{"formula": "Li2ScO2F", "sg": "P-3m1", "xc": "HSE06+BSE", "exciton binding energy (lowest direct state) [eV]": 1.221, "lowest bright exciton energy [eV]": 5.348, "index of refraction at 589 nm (excitons included)": 1.891}